Simulation summary

formula & symmetry & functional & effective mass of holes mh along the highest-mass direction [m₀] & hole density-of-states effective mass [m₀] & valence band effective density of states Nv at room temperature [cm⁻³] \\
\hline
As2 Cu9 S12 Sb1 & I-42m & HSE06 + spin-orbit coupling & 0.71 & 1.3 & 3.9e+19 \\
paramontroseite vanadium(IV) oxide & - & hybrid DFT (HSE06) & 3.0 & 0.82 & 1.8e+19 \\